Simulation summary

We ran GGA-PBE on Tb2Co3Si5 [C2/c] and found that its cell volume is 596.0 Å³ and its number of formula units Z is 4. We ran r²SCAN on LaNbS4 [I4_1/a] and found that its cell volume is 601.1 Å³ and its number of formula units Z is 4.